Simulation summary

1. C36H34CoN2O6 (No. 2): r²SCAN+rVV10 VBM offset between the two spin channels 0.51 eV, spin splitting between the conduction band edges 0.00 eV
2. Na3CePu3S8 (No. 166): r²SCAN+rVV10 VBM offset between the two spin channels 1.48 eV, spin splitting between the conduction band edges 0.27 eV
3. Cs4CeY3S8 (R-3m): r²SCAN+rVV10 VBM offset between the two spin channels 2.00 eV, spin splitting between the conduction band edges 0.04 eV
4. CsRbOsF6 (No. 149): r2SCAN VBM offset between the two spin channels 0.61 eV, spin splitting between the conduction band edges 2.15 eV
5. NaCeSe4 (P4/nbm): r²SCAN+rVV10 VBM offset between the two spin channels 0.45 eV, spin splitting between the conduction band edges 0.13 eV
6. MgMn6SiO12 (No. 142): r²SCAN+U VBM offset between the two spin channels 1.50 eV, spin splitting between the conduction band edges 1.78 eV
7. GaMo4Te4S4 (No. 216): r2SCAN VBM offset between the two spin channels 0.01 eV, spin splitting between the conduction band edges 0.83 eV
8. Co3CrO8 (No. 12): r²SCAN+U+rVV10 VBM offset between the two spin channels 0.33 eV, spin splitting between the conduction band edges 0.57 eV
9. Li4FeW3O12 (No. 3): r²SCAN+U VBM offset between the two spin channels 0.97 eV, spin splitting between the conduction band edges 0.06 eV
10. Eu3SbO7 (No. 63): r2SCAN VBM offset between the two spin channels 1.00 eV, spin splitting between the conduction band edges 2.89 eV
11. NpHCl5 (C2/c): r²SCAN+rVV10 VBM offset between the two spin channels 1.13 eV, spin splitting between the conduction band edges 0.64 eV
12. CoSnF6·6H2O (No. 2): r²SCAN+U+rVV10 VBM offset between the two spin channels 0.59 eV, spin splitting between the conduction band edges 0.02 eV
13. NaTlNpF6 (P-31c): r²SCAN+U VBM offset between the two spin channels 1.23 eV, spin splitting between the conduction band edges 0.25 eV
14. NaUICl4 (No. 12): r²SCAN+U VBM offset between the two spin channels 0.55 eV, spin splitting between the conduction band edges 0.99 eV
15. Y6NpO12 (No. 148): r²SCAN+U VBM offset between the two spin channels 0.01 eV, spin splitting between the conduction band edges 0.12 eV
16. LaFe4Cm3O12 (Pm): r²SCAN+U VBM offset between the two spin channels 0.05 eV, spin splitting between the conduction band edges 0.01 eV
17. KP2TeO8 (No. 147): r2SCAN VBM offset between the two spin channels 1.43 eV, spin splitting between the conduction band edges 4.08 eV
18. C4H4CuO6 (No. 18): r²SCAN+rVV10 VBM offset between the two spin channels 0.43 eV, spin splitting between the conduction band edges 2.59 eV
19. Rb2PdPu3O12 (R-3): r²SCAN+U VBM offset between the two spin channels 0.31 eV, spin splitting between the conduction band edges 0.56 eV
20. Li4CuMn3(PO4)4 (No. 6): r²SCAN+U VBM offset between the two spin channels 0.49 eV, spin splitting between the conduction band edges 3.44 eV
21. Mg5MnCl12 (No. 12): r²SCAN+U+rVV10 VBM offset between the two spin channels 0.78 eV, spin splitting between the conduction band edges 0.66 eV
22. FeTiRuO6 (No. 163): r²SCAN+U VBM offset between the two spin channels 0.62 eV, spin splitting between the conduction band edges 0.85 eV
23. FrNiFeF6 (No. 74): r²SCAN+U VBM offset between the two spin channels 0.08 eV, spin splitting between the conduction band edges 2.46 eV
24. Ra2CoReO6 (No. 225): r²SCAN+U VBM offset between the two spin channels 2.20 eV, spin splitting between the conduction band edges 0.28 eV